Computed values

α-LaB3O6, n-type carriers / r2SCAN + spin-orbit coupling (remark: The electrons are so heavy that they may hop rather than move in bands, which the calculation assumes) / Seebeck coefficient S at T = 300 K and doping concentration 1e+18 cm⁻³ -856 μV/K / Seebeck coefficient S at T = 300 K and doping concentration 1e+19 cm⁻³ -658 μV/K / Seebeck coefficient S at T = 300 K and doping concentration 1e+20 cm⁻³ -460 μV/K / Seebeck coefficient S at T = 300 K and doping concentration 1e+21 cm⁻³ -261 μV/K
Rh4GaLiO8 in F-43m, positive charge carriers (holes) / r2SCAN + spin-orbit coupling (remark: The undoped crystal's own electrons and holes change the coefficient by 10 μV/K or more up to 10¹⁹ per cm³ at 900 K, and the second set's often at heavier doping and lower temperature too. Those values, of which some even have their sign reversed, hang on the gap, and on giving electrons and holes the same relaxation time. r2SCAN usually makes a gap too narrow. HSE06 gives these bands a gap of 2.67 eV; The holes are so heavy that they may hop rather than move in bands, which the calculation assumes) / maximum power factor per unit relaxation time (PF/τ) at 300 K 16 ×10¹⁰ W/(m K² s) / maximum power factor per unit relaxation time (PF/τ) at 600 K 17 ×10¹⁰ W/(m K² s) / maximum power factor per unit relaxation time (PF/τ) at 900 K 15 ×10¹⁰ W/(m K² s)
Sc4Pd5Cu in P4/mmm / r2SCAN / average volume of scandium atoms by Bader partitioning 10.6 Å^3 / average volume of palladium atoms by Bader partitioning 22.6 Å^3 / average volume of copper atoms by Bader partitioning 12.8 Å^3
YO in R-3m / r2SCAN / colour parameter L* 73 / a* (CIELAB colour) -6 / CIELAB b* (+ yellow, − blue) -2 / metric chroma C*ab 6
SiGe(110) [F-43m] on Si3N4(10-10) [P31c] / r2SCAN+rVV10 with HSE06 band edges / hole barrier from SiGe into Si3N4 2.23 eV / electron barrier from Si3N4 into SiGe -2.91 eV
Ru2MoSi in P4/mmm, (110) surface plane, film 4.0 angstroms in thickness / HSE06 (remark: doubtful: it includes the strain energy of another functional's geometry) / γ_surf 2.77 J/m²
BeZn3S4 in R3m, +0.8% uniaxial strain along [1-100] / r2SCAN / frequency of the lowest Γ-point optical mode (negative values denote imaginary frequencies) 60.68 cm^-1 / average high-frequency dielectric constant 5.295 / directionally averaged long-wavelength refractive index 2.301
Ag2LiPS4 in I-4 / r2SCAN shifted to the HSE06 gap / no(589 nm) 2.48 / refractive index for 589 nm light polarised parallel to the c-axis 2.41
Ti4CuAl3 in P4/mmm / PBEsol / C33 184.0 GPa / C44 113.2 GPa / ν_VRH 0.261 / longitudinal sound speed in the polycrystalline material 6.941 km/s / vt (polycrystal) 3.950 km/s / elastic Debye temperature θD 527.3 K
V4YLa3O16 in C222, temperature: 600 K / r2SCAN / κL 2.9 W m⁻¹ K⁻¹ / lattice contribution to thermal conductivity in the isotopically pure limit 2.9 W m⁻¹ K⁻¹ / lattice contribution to the thermal conductivity with 100 nm grains 2.5 W m⁻¹ K⁻¹ / lattice thermal diffusivity (D_lat) 1.1 mm²/s / constant-volume heat capacity 2.57 MJ/(m³ K) / heat-capacity-weighted relative anharmonic linewidth (% of phonon frequency) 5.4
Ni2BaP3 in Cmcm / r2SCAN / visible light transmittance of a 10 nm film 37 % / spectral extent of optical hyperbolicity 0.00 eV / average interband ε₂ between 800 and 2500 nm 20
non-crystalline Zr18.18Al18.18O63.64 (at.%), vanadium atom occupying a Zr site / HSE06 (remark: this method missed its lab check; a learned potential made the glass) / trap level σ over sites (vertical transition +1 → 0, energies from Ev) 0.19 eV / trap level σ over sites (vertical transition 0 → +1, energies from Ev) 0.31 eV / trap level σ over sites (vertical transition 0 → -1, energies from Ev) 0.51 eV / trap level σ over sites (vertical transition -1 → 0, energies from Ev) 0.36 eV / trap level σ over sites (vertical transition -2 → -1, energies from Ev) 0.40 eV